Formula & Space group & System & Theory & Result \\
\hline
orthorhombic rubidium germanium tribromide & Pna2$_1$ & free carriers (electrons) & HSE06 with spin–orbit coupling & thermoelectric power (TEP) at 600 K with doping of 1e+18 per cubic centimetre -589 μV/K; thermoelectric power (TEP) at 600 K with doping of 1e+19 per cubic centimetre -395 μV/K; thermoelectric power (TEP) at 600 K with doping of 1e+20 per cubic centimetre -226 μV/K; thermoelectric power (TEP) at 600 K with doping of 1e+21 per cubic centimetre -105 μV/K \\
hexagonal gadolinium indate & - & - & r2SCAN meta-GGA & one-dimensional r.m.s. amplitude of vibration of gadolinium atoms at 0 K 0.031 Å; one-dimensional r.m.s. amplitude of vibration of indium atoms at 0 K 0.033 Å; one-dimensional r.m.s. amplitude of vibration of oxygen atoms at 0 K 0.055 Å \\